Computed values

| formula | space group | method | result |
|---|---|---|---|
| PtNiCuAl2 | P3m1, No. 156 | SevenNet-0 (machine-learned potential) | volume of the unit cell (5 atoms) 74.15 Å³ |
| Hg4TeSe3 | P-43m, No. 215 | PET-MAD-S 1.6+D3(BJ) (machine-learned potential) | unit cell volume 245.0 Å³; number of formula units Z 1 |
| SnPbGe3Si3 | Pm | HSE06 | unit-cell volume 199.1 Å³; number of formula units Z 1 |
| NaInGeSe4 | Pnma | r²SCAN+rVV10 | unit cell volume 754.9 Å³; number of atoms in the cell 28; volume per atom 26.96 Å³ |